Crystal  Space group  Case  Theory  Remark  Mean electron effective mass [electron masses]
SnC<sub>2</sub>O<sub>4</sub>  C2/c  -1.5% (001) biaxial strain, out-of-plane dimension fixed  rev-vdW-DF2  doubtful  4.03
C<sub>9</sub>H<sub>7</sub>I<sub>2</sub>Mo  P-1  -  r2SCAN+rVV10  -  2.90
HP1-SiS<sub>2</sub>  -  -3.6% strain along [001], no Poisson relaxation  rev-vdW-DF2  -  0.55
RbTlCdBr<sub>4</sub>  P2<sub>1</sub>/m  -  r2SCAN+rVV10  -  1.10
NaAgOsBr<sub>6</sub>  P-31c  -  r2SCAN+rVV10  -  7.50
CsCuF<sub>6</sub>  R-3  biaxial ε<sub>∥</sub> = +1%, (10-10) plane  GGA-PBEsol  doubtful  2.87
C<sub>9</sub>H<sub>3</sub>Cl<sub>2</sub>NO<sub>2</sub>S  C2/c  at 3 GPa  rVV10  -  4.45
Tl<sub>3</sub>ScSb<sub>2</sub>S<sub>6</sub>  C2/m  -  r2SCAN+rVV10  -  0.27
BaAuSbSe<sub>3</sub>  P2<sub>1</sub>/m  -  r2SCAN+rVV10  -  0.33
ZnTlAlSeS<sub>2</sub>Te  P1  -  r2SCAN+rVV10  doubtful  0.20
C<sub>4</sub>Si  R3m  +2.4% strain along [0001], no Poisson relaxation  r²SCAN  -  0.43
Cs<sub>5</sub>AgI<sub>4</sub>  I4/mmm  -  PBEsol+D3(BJ)  -  0.46